triclinic Fe3Rh2Ir6 (P-1); r2SCAN; energy above hull: 48 meV/atom; cohesive energy: 6.23 eV/atom; states at Fermi level: 0.78 per eV per atom; unenhanced Sommerfeld coefficient: 20.2 mJ/(mol K²); density: 16.87 g/cm³; formation energy with spin-orbit coupling: -0.093 eV/atom
Zn4InGaO7 (P63/mmc); r2SCAN, harmonic; vibrational entropy at 298 K by r2SCAN: 268 J/(mol K); highest phonon at Γ without the LO shift by r2SCAN: 638 cm⁻¹; most imaginary phonon (negative, or 0 if there is none) by r2SCAN: 0 cm⁻¹; lowest optical phonon at Γ (negative if imaginary) by r2SCAN: 26 cm⁻¹; mean phonon frequency by r2SCAN: 333 cm⁻¹; zero-point energy by r2SCAN: 61.9 meV per atom
FeRh4Ge2 (R-3m); r2SCAN; energy above hull: 0.0 meV/atom; cohesive energy: 5.34 eV/atom; states at Fermi level: 0.29 per eV per atom; unenhanced Sommerfeld coefficient: 4.83 mJ/(mol K²); density: 10.08 g/cm³
tetragonal La6SnBi (P4/mmm); r2SCAN; energy above hull: 40 meV/atom; cohesive energy: 4.22 eV/atom; states at Fermi level: 1.31 per eV per atom; unenhanced Sommerfeld coefficient: 24.80 mJ/(mol K²); density: 7.46 g/cm³; formation energy with spin-orbit coupling: -0.570 eV/atom